Simulation summary

AlPO4 (I-4) by r2SCAN (remark: signs depend on the cell's orientation) => r41^ion -0.12 pm/V, r63^ion -0.03 pm/V
Rb₅Li₆B₁₁O₂₂ (C2) by r2SCAN (remark: signs depend on the cell's orientation) => r41^ion 0.68 pm/V, r12^ion 0.64 pm/V, r52^ion -0.60 pm/V, r61^ion 0.18 pm/V, r22^ion 0.06 pm/V, r43^ion -0.14 pm/V
half-Heusler YNiBi by r2SCAN (remark: signs depend on the cell's orientation) => r41^ion -0.75 pm/V
Ca₂InGaO₅ (Cmc2₁) by r2SCAN (remark: signs depend on the cell's orientation) => r23^ion 1.07 pm/V, r42^ion 1.05 pm/V, r51^ion -0.40 pm/V, r13^ion -0.32 pm/V, r33^ion -0.23 pm/V
Ag₃CrO₄F (P4̄3m) by r2SCAN (remark: signs depend on the cell's orientation) => r41^ion -1.51 pm/V
ZnInAlTeSe₃ (P1) by r2SCAN and r2SCAN+rVV10 (remark: signs depend on the cell's orientation) => r63^ion -1.12 pm/V, r41^ion -0.16 pm/V, r52^ion -0.21 pm/V, r23^ion -0.46 pm/V, r11^ion -0.40 pm/V, r53^ion -0.23 pm/V
ordered ZnTe₀.₅Se₀.₅ (P4̄m2) by r2SCAN and r2SCAN+rVV10 (remark: signs depend on the cell's orientation) => r51^ion -0.11 pm/V, r13^ion -0.06 pm/V
Ga₄SnS₇ (Pc) by r2SCAN (remark: signs depend on the cell's orientation) => r33^ion -9.72 pm/V, r23^ion 1.81 pm/V, r31^ion -2.30 pm/V, r51^ion 1.81 pm/V, r11^ion 1.65 pm/V, r13^ion 0.72 pm/V